| formula | symmetry | theory | result |
|---|---|---|---|
| trigonal TiZrSbAs | P-3m1 | r2SCAN meta-GGA | unscreened free-electron (Drude) plasma energy 2.31 eV; lowest unscreened intraband plasma energy over electric-field directions 1.93 eV; energy of the lowest plasmon mode 17.94 eV; percentage of solar radiation absorbed by an opaque slab 47 %; luminous transmittance of a 10 nm thick film 27 %; hyperbolic bandwidth 0.00 eV |
| orthorhombic Zn4Mg2Y | Immm | r2SCAN meta-GGA | unscreened free-electron (Drude) plasma energy 5.21 eV; lowest unscreened intraband plasma energy over electric-field directions 3.39 eV; energy of the lowest plasmon mode 12.65 eV; −ε′/ε″ (633 nm) 0.74; percentage of solar radiation absorbed by an opaque slab 29 %; luminous transmittance of a 10 nm thick film 25 % |
| monoclinic AuCu4Ni | C2/m | r2SCAN meta-GGA | unscreened free-electron (Drude) plasma energy 6.37 eV; lowest unscreened intraband plasma energy over electric-field directions 6.14 eV; −ε′/ε″ (633 nm) 0.69; percentage of solar radiation absorbed by an opaque slab 30 %; luminous transmittance of a 10 nm thick film 27 %; hyperbolic bandwidth 0.00 eV |
| Ca2NiB10 | Pbam | r2SCAN meta-GGA | unscreened free-electron (Drude) plasma energy 1.50 eV; lowest unscreened intraband plasma energy over electric-field directions 1.14 eV; energy of the lowest plasmon mode 19.13 eV; percentage of solar radiation absorbed by an opaque slab 59 %; luminous transmittance of a 10 nm thick film 28 %; hyperbolic bandwidth 0.12 eV |
| tetragonal Sn2Rh2Ca | P4/nmm | r2SCAN meta-GGA | unscreened free-electron (Drude) plasma energy 3.82 eV; lowest unscreened intraband plasma energy over electric-field directions 2.78 eV; energy of the lowest plasmon mode 12.29 eV; −ε′/ε″ (633 nm) 0.63; percentage of solar radiation absorbed by an opaque slab 37 %; luminous transmittance of a 10 nm thick film 37 % |
| tetragonal Ga4Au4Mg5 | I4/m | r2SCAN meta-GGA | unscreened free-electron (Drude) plasma energy 5.88 eV; lowest unscreened intraband plasma energy over electric-field directions 5.43 eV; energy of the lowest plasmon mode 11.58 eV; −ε′/ε″ (633 nm) 1.1; percentage of solar radiation absorbed by an opaque slab 20 %; luminous transmittance of a 10 nm thick film 17 % |
| tetragonal Pd3IrSc4 | P4/mmm | r2SCAN meta-GGA | unscreened free-electron (Drude) plasma energy 5.54 eV; lowest unscreened intraband plasma energy over electric-field directions 5.36 eV; energy of the lowest plasmon mode 11.04 eV; −ε′/ε″ (633 nm) 0.54; percentage of solar radiation absorbed by an opaque slab 39 %; luminous transmittance of a 10 nm thick film 50 % |
| SrIr6In6 | Immm | r2SCAN meta-GGA | unscreened free-electron (Drude) plasma energy 3.72 eV; lowest unscreened intraband plasma energy over electric-field directions 2.32 eV; energy of the lowest plasmon mode 13.01 eV; −ε′/ε″ (633 nm) 0.14; percentage of solar radiation absorbed by an opaque slab 39 %; luminous transmittance of a 10 nm thick film 29 % |
| tetragonal Zn4CuLa2Ge3 | P-4m2 | r2SCAN meta-GGA | unscreened free-electron (Drude) plasma energy 3.00 eV; lowest unscreened intraband plasma energy over electric-field directions 1.55 eV; energy of the lowest plasmon mode 13.61 eV; percentage of solar radiation absorbed by an opaque slab 45 %; luminous transmittance of a 10 nm thick film 19 %; hyperbolic bandwidth 0.00 eV |
| cubic ScBaO3 | Pm-3m | r2SCAN meta-GGA | unscreened free-electron (Drude) plasma energy 2.52 eV; energy of the lowest plasmon mode 1.40 eV; width Δ(ħω) of the transparency band above the plasmon 0.09 eV; percentage of solar radiation absorbed by an opaque slab 69 %; luminous transmittance of a 10 nm thick film 92 %; mean imaginary dielectric constant ε₂ due to interband transitions at wavelengths of 800 to 2500 nm 3.1 |
| orthorhombic AgPdY | Cmcm | r2SCAN meta-GGA | unscreened free-electron (Drude) plasma energy 4.31 eV; lowest unscreened intraband plasma energy over electric-field directions 3.60 eV; energy of the lowest plasmon mode 10.00 eV; −ε′/ε″ (633 nm) 0.66; percentage of solar radiation absorbed by an opaque slab 38 %; luminous transmittance of a 10 nm thick film 45 % |
| orthorhombic Sc2Si3 | Fdd2 | r2SCAN meta-GGA | unscreened free-electron (Drude) plasma energy 2.98 eV; lowest unscreened intraband plasma energy over electric-field directions 2.48 eV; energy of the lowest plasmon mode 17.26 eV; percentage of solar radiation absorbed by an opaque slab 41 %; luminous transmittance of a 10 nm thick film 18 %; hyperbolic bandwidth 0.00 eV |